Calculated properties

formula; symmetry; functional; remark; highest Γ-point phonon frequency [cm⁻¹]
Ga2LuAlS6; No. 146; DFT (PBEsol); without LO-TO splitting; 363